Calculated properties

Cu2O in Pn-3m, vacancy of O next to interstitial H
functional: DFT-HSE06
remark: the atom fills the vacancy
metastable donor level (+1/0) above Ev: 1.32 eV
metastable donor level (+1/0) below Ec: 0.71 eV